Simulation summary

[DFT-r2SCAN] glassy Fe-B (25 at.% B, balance Fe) (remark: a learned potential made the glass): density ρ = 7.26 g/cm³